Ir-Al compound IrAl₃ in Pm3̄n; TM; unit-cell volume (8 atoms) 114.0 Å³
zirconium tungsten carbide (Zr₄WC₄) in I4/m; r2SCAN meta-GGA; unit-cell volume (Z = 2) 246.1 Å³
Hg₆Pb₂SeSTe₆ in R3m; DFT (PBEsol); unit-cell volume (hexagonal axes) 1605 Å³; number of atoms in the cell 48
Cu₂SiS₂Te in Imm2; PET-OMAD-S (machine-learned potential); unit-cell volume (Z = 2) 235.0 Å³
Na₄HF₃ in Pm3̄m; AM05; unit-cell volume 104.0 Å³; number of formula units Z 1; volume per atom 13.00 Å³
ferric phosphate in Pbca; r²SCAN+U; unit-cell volume 762.7 Å³; number of formula units Z 8
tin silicide (SnSi₃) in Pmn2₁; GFN1-xTB (tight binding); unit-cell volume 193.3 Å³; number of formula units Z 2; volume per atom 24.16 Å³
Ta-W-Mo compound Ta₃W₂Mo₂ in Fmmm; HSE06 hybrid DFT; unit-cell volume (28 atoms) 462.7 Å³
Rb₂C₆H in R3̄m; r²SCAN+rVV10; unit-cell volume (hexagonal axes) 425.8 Å³; number of atoms in the cell 27; volume per atom 15.77 Å³
cadmium tin fluoride (CdSnF₆) in R3̄; r²SCAN+rVV10; unit-cell volume (hexagonal axes, 24 atoms) 339.8 Å³
TbH2Cl in R-3m; HSE06+D3; unit-cell volume (hexagonal axes, 24 atoms) 335.3 Å³
Zr-Cu compound ZrCu in P4/nmm; MACE-MPA-0 (machine-learned potential); unit-cell volume (Z = 2) 70.24 Å³; volume per atom 17.56 Å³
lithium iron scandium sulfide (LiFeScS₃) in Cmc2₁; r²SCAN+rVV10; unit-cell volume 459.1 Å³; number of formula units Z 4
In₃ZnPTe₄ in P1; HSE06 hybrid DFT; unit-cell volume 290.0 Å³; number of atoms in the cell 9
lanthanum chromium iron oxide (La₂CrFeO₆) in P4/mmm; DFT (PBE) (remark: not the ground state); unit-cell volume (Z = 1) 117.3 Å³; volume per atom 11.73 Å³
Sc-Fe-Zn compound Sc₈Fe₂Zn in Imm2; r2SCAN meta-GGA; unit-cell volume (22 atoms) 452.8 Å³
Al₂In₄N₃P₃ in C222; r²SCAN+rVV10; unit-cell volume (24 atoms) 434.3 Å³; volume per atom 18.09 Å³
HfNiBi in F-43m; r2SCAN meta-GGA; unit-cell volume (12 atoms) 240.0 Å³
palladium silicide (PdSi₂) in Pnnm; HSE06 hybrid DFT; unit-cell volume (6 atoms) 93.77 Å³
ScHf₃Ge₄Sb₄ in I4mm; r2SCAN meta-GGA; unit-cell volume (24 atoms) 499.5 Å³
cesium thiocyanate in Pnma; r²SCAN+rVV10; unit-cell volume 407.0 Å³; number of formula units Z 4
Pd-Ag-Bi compound Pd₆AgBi in P4/mmm; SOGGA; unit-cell volume (Z = 1) 125.4 Å³
lanthanum cobalt platinum arsenide (LaCoPtAs₂) in I4̄m2; MACE-MPA-0 (machine-learned potential); unit-cell volume (10 atoms) 186.8 Å³; volume per atom 18.68 Å³
ZrCu2Si2 in Fmmm; DFT-LDA; unit-cell volume (20 atoms) 275.4 Å³; volume per atom 13.77 Å³